| Formula | Symmetry | Method | Result |
|---|---|---|---|
| CuAl2Cr3S8 | R3m | r2SCAN | average net Bader charge per Cu atom 0.58 e; average net Bader charge per Al atom 2.35 e; average net Bader charge per Cr atom 1.41 e; average net Bader charge per S atom -1.19 e |
| C8H7KO2S | #14 | r²SCAN+rVV10 | average net Bader charge per K atom 0.87 e; average net Bader charge per H atom 0.05 e; average net Bader charge per C atom 0.19 e; average net Bader charge per O atom -1.21 e; average net Bader charge per S atom -0.35 e |